DFT results

Compound, Space group, System, Method, Result
TaPtAl, F-43m, electrons, HSE06 + SOC, maximum PF/τ at room temperature 7.1 ×10¹⁰ W/(m K² s); maximum PF/τ at 600 K 19 ×10¹⁰ W/(m K² s); maximum PF/τ at 900 K 32 ×10¹⁰ W/(m K² s)
orthorhombic CuCrRhSe₄, "Imma, no. 74", -, r2SCAN, average Cu Bader charge 0.48 e; average Cr Bader charge 1.23 e; average Rh Bader charge 0.36 e; average Se Bader charge -0.52 e